Calculated properties

Calculations on GdGa3 intermetallic in P63/mmc with r²SCAN yield a site magnetic moment (max.) of 7.10 μB, a J_s of 0.00 T, an abs((N_↑ − N_↓)/(N_↑ + N_↓)) at E_F of 0.0 % and an energy of the lowest non-ferromagnetic order relative to the ferromagnetic state of -19 meV per magnetic atom.
Calculations on LiGdAl2 intermetallic in Fm-3m with r²SCAN yield a site magnetic moment (max.) of 7.23 μB, a J_s of 0.00 T, an abs((N_↑ − N_↓)/(N_↑ + N_↓)) at E_F of 0.0 % and an energy of the lowest non-ferromagnetic order relative to the ferromagnetic state of -55.7 meV per magnetic atom.
With r²SCAN, we obtain for the osmium rhenium oxide OsReO4 in Cmmm a site magnetic moment (max.) of 1.13 μB, a J_s of 0.18 T and an abs((N_↑ − N_↓)/(N_↑ + N_↓)) at E_F of 34 %.
Calculations on ordered K2.75Li0.25MnO4 in I-42m with r²SCAN+U (remark: the magnetic order is undecided) yield a site magnetic moment (max.) of 1.54 μB, a J_s of 0.00 T and an energy of the lowest non-ferromagnetic order relative to the ferromagnetic state of 0.0 meV per magnetic atom.
Calculations on the lithium iron oxide Li2Fe4O7 in P1 with r²SCAN+U yield a site magnetic moment (max.) of 3.94 μB, a J_s of 0.00 T and an energy of the lowest non-ferromagnetic order relative to the ferromagnetic state of -125 meV per magnetic atom.
Calculations on NaGd3N2F4 in P-3m1 with GGA-PBE yield a site magnetic moment (max.) of 6.79 μB, a J_s of 0.00 T and an energy of the lowest non-ferromagnetic order relative to the ferromagnetic state of -3 meV per magnetic atom.
With r²SCAN, we obtain for ordered Ba0.5Sr0.5TcO3 in P4/mmm a site magnetic moment (max.) of 1.45 μB, a J_s of 0.00 T and an energy of the lowest non-ferromagnetic order relative to the ferromagnetic state of -411.2 meV per magnetic atom.
Calculations on Ti4MoAl4 in P4/mmm with r²SCAN yield a site magnetic moment (max.) of 0.38 μB, a J_s of 0.00 T, an abs((N_↑ − N_↓)/(N_↑ + N_↓)) at E_F of 0.0 % and an energy of the lowest non-ferromagnetic order relative to the ferromagnetic state of -4 meV per magnetic atom.
With r²SCAN, we obtain for the rubidium nickel chloride Rb4Ni3Cl10 in I4/mmm a site magnetic moment (max.) of 1.55 μB, a J_s of 0.00 T and an energy of the lowest non-ferromagnetic order relative to the ferromagnetic state of -177 meV per magnetic atom.
Calculations on Rb13Fe4O17 in P1 with r²SCAN+U (remark: the magnetic order is undecided) yield a site magnetic moment (max.) of 2.34 μB, a J_s of 0.08 T and an energy of the lowest non-ferromagnetic order relative to the ferromagnetic state of -1 meV per magnetic atom.
Calculations on K3V5Se10 in P1 with GGA-PBE yield a site magnetic moment (max.) of 1.60 μB, a J_s of 0.20 T and an energy of the lowest non-ferromagnetic order relative to the ferromagnetic state of 0.2 meV per magnetic atom.
With r²SCAN+rVV10, we obtain for the cesium lanthanum cobalt sulfide Cs2La2CoS5 in Cmcm a site magnetic moment (max.) of 2.31 μB, a J_s of 0.00 T and an energy of the lowest non-ferromagnetic order relative to the ferromagnetic state of -21 meV per magnetic atom.
Calculations on MnCuP in Fddd with r²SCAN+rVV10 yield a site magnetic moment (max.) of 3.54 μB, a J_s of 0.00 T and an energy of the lowest non-ferromagnetic order relative to the ferromagnetic state of -355 meV per magnetic atom.
Calculations on the rubidium plutonium oxide RbPuO3 in I4/mcm with r²SCAN yield a site magnetic moment (max.) of 2.72 μB and a J_s of 0.00 T.
Calculations on MgV2O3 in Immm with r²SCAN+U yield a site magnetic moment (max.) of 2.19 μB, a J_s of 0.00 T and an energy of the lowest non-ferromagnetic order relative to the ferromagnetic state of -273 meV per magnetic atom.
Calculations on the ruthenium vanadium silicide Ru2VSi in Fm-3m with GGA-PBE yield a site magnetic moment (max.) of 0.82 μB, a J_s of 0.00 T, an abs((N_↑ − N_↓)/(N_↑ + N_↓)) at E_F of 0.0 % and an energy of the lowest non-ferromagnetic order relative to the ferromagnetic state of -10 meV per magnetic atom.